SrTiO₃(110)/Sr₃V₂O₈(01-12) junction
functional: r2SCAN+rVV10 with HSE06 band edges
valence offset (film less substrate): 0.68 eV
conduction offset (film less substrate): -1.22 eV

AgInO₂(01-12)/Ga₂Te₅(101) junction
functional: r2SCAN+rVV10 with HSE06 band edges
valence offset (film less substrate): -1.20 eV
conduction offset (film less substrate): -1.08 eV

F-43m GaN(110) on P-3m1 Hf2N2S(0001)
functional: r2SCAN+rVV10 with HSE06 band edges
valence offset (film less substrate): -0.95 eV
conduction offset (film less substrate): 0.30 eV

CaI₂(0001)/GdNbO₄(22-1) junction
functional: r2SCAN+rVV10 with HSE06 band edges
remark: 4f levels left out
valence offset (film less substrate): 1.17 eV
conduction offset (film less substrate): 0.263 eV

AlAs(110)/Ba₂MgWO₆(100) junction, coincidence cell 3
functional: r2SCAN+rVV10 with HSE06 band edges
valence offset (film less substrate): 3.22 eV
conduction offset (film less substrate): 0.915 eV

Bi₂SiO₅(110)/YScO₃(100) junction
functional: r2SCAN+rVV10 with HSE06 band edges
valence offset (film less substrate): 0.40 eV

CuBr(110)/Ge(110) junction
functional: r2SCAN+rVV10 with dielectric-dependent hybrid r2SCAN band edges
remark: not checked against measurements
valence offset (film less substrate): -1.40 eV
conduction offset (film less substrate): 0.67 eV
experiment: the interface of Ge with CuBr: valence band offset 0.7 eV (Ge's edge is the higher, photoemission), conduction band offset 1.6 eV (in size, photoemission)

KAs(001)/tetragonal BaTiO₃(100) junction
functional: r2SCAN+rVV10 with HSE06 band edges
valence offset (film less substrate): 3.12 eV
conduction offset (film less substrate): 1.18 eV